Within HSE06, TlNpNbO6 (P-31c) is found to have a calculated E_gap of 2.60 eV.